Simulation summary

## non-crystalline O-Zr (33.3 at.% Zr, balance O), substitutional palladium on the zirconium site, mean value for the sites sampled
r²SCAN results
remark: the same calculation in HSE06 failed its lab check; a learned potential made the glass
ε(1+/0) − E_v: 0.32 eV
ε(0/1-) − E_v: 1.25 eV
ε(1-/2-) − E_v: 1.52 eV
ε(2-/3-) − E_v: 2.98 eV
ε(3-/4-) − E_v: 2.83 eV
ε(1+/1-) − E_v: 0.78 eV

## Ag1 Cd1 Cu1 Se4 Sn1 (#82), substitutional magnesium on the copper site
HSE06 results
ε(1+/0) − E_v: 0.61 eV
E_c − ε(1+/0): 0.00 eV

## Ba2 Bi2 Mg1 (#36), substitutional oxygen on the bismuth site, Wyckoff position 4a (0, 0.17, 0.73)
r2SCAN+rVV10 with HSE06 band edges results
ε(1+/0) − E_v: 0.45 eV
E_c − ε(1+/0): 0.50 eV

## non-crystalline O-Sc (40 at.% Sc, balance O), carbon in an interstitial position, mean value for the sites sampled
r²SCAN results
remark: the same calculation in HSE06 failed its lab check; a learned potential made the glass
ε(2-/4-) − E_v: 3.27 eV
ε(2+/1-) − E_v: 2.70 eV
ε(2+/2-) − E_v: 2.76 eV

## Bi6 Hf1 O16 P2 (#5), native oxygen interstitial
HSE06 results
remark: further charges may be stable
ε(2+/0) − E_v: 1.10 eV
E_c − ε(2+/0): 3.02 eV
ε(0/1-) − E_v: 1.50 eV
E_c − ε(0/1-): 2.62 eV
ε(1-/2-) − E_v: 1.63 eV
E_c − ε(1-/2-): 2.49 eV

## Ca1 O6 Sc2 Ti1 (#146), substitutional lithium on the calcium site
HSE06 results
ε(1+/1-) − E_v: 1.06 eV
E_c − ε(1+/1-): 4.14 eV

## Ga1 Nb1 O6 Sr2 (#87), gallium antisite on the strontium site
HSE06 results
ε(1+/1-) − E_v: 3.04 eV
E_c − ε(1+/1-): 1.91 eV

## Mg4 Se5 Zn1 (#160), native selenium interstitial
r2SCAN+rVV10 with HSE06 band edges results
remark: further charges may be stable
ε(2+/0) − E_v: 0.35 eV
E_c − ε(2+/0): 2.70 eV
ε(0/1-) − E_v: 2.75 eV
E_c − ε(0/1-): 0.30 eV
ε(1-/2-) − E_v: 2.89 eV
E_c − ε(1-/2-): 0.15 eV

## topaz-type Al2GeO4F2, missing fluorine atom
DD-RSH-CAM results
remark: further charges may be stable
ε(1+/0) − E_v: 7.35 eV
E_c − ε(1+/0): 1.78 eV
ε(0/1-) − E_v: 7.59 eV
E_c − ε(0/1-): 1.54 eV

## B1 O9 Tb3 W1 (#173), missing tungsten atom
HSE06 results
remark: further charges may be stable; 4f levels left out
ε(4-/6-) − E_v: 3.28 eV
E_c − ε(4-/6-): 1.58 eV

## As1 Au1 O1 S1 (#4), missing oxygen atom, Wyckoff position 2a (0.08, -0.08, 0.47)
r2SCAN with HSE06 band edges results
remark: further charges may be stable
ε(2+/1+) − E_v: 0.30 eV
E_c − ε(2+/1+): 2.57 eV
ε(1+/0) − E_v: 0.64 eV
E_c − ε(1+/0): 2.22 eV

## Ca2(C2O4)Cl2·2H2O (C2/m), H vacancy
r2SCAN with HSE06 band edges results
ε(1+/0) − E_v: 1.30 eV
E_c − ε(1+/0): 3.96 eV
ε(0/1-) − E_v: 1.89 eV
E_c − ε(0/1-): 3.36 eV

## boron nitride (#216), substitutional sulfur on the nitrogen site next to substitutional carbon on the boron site
PBE0 results
remark: C_B–S_N can rearrange into a lower defect
ε(2+/1+) − E_v: 4.38 eV

## α-quartz SiO2 (P3221), S on O's site next to interstitial O
r²SCAN results
remark: S_O–O_i(+2) has rearranged away from the named sites; the host may rearrange around S_O–O_i(+2)
ε(2+/1+) − E_v: -0.04 eV

## beta-BaCu4S3, missing copper atom, Wyckoff site 8f, x = 0, y = 0.09, z = 0.52
r2SCAN with HSE06 band edges results
remark: The perfect crystal gains by a distortion that a defect or a carrier set off in another calculation, so it is probably unstable at 0 K, and these numbers are for the undistorted form
ε(0/1-) − E_v: 0.01 eV
E_c − ε(0/1-): 0.87 eV

## Mg2HgCdSe4 (I-42m), Mg vacancy
r2SCAN+rVV10 with HSE06 band edges results
remark: further charges may be stable
ε(2+/0) − E_v: 0.53 eV
E_c − ε(2+/0): 1.45 eV
ε(1-/2-) − E_v: 1.15 eV
E_c − ε(1-/2-): 0.83 eV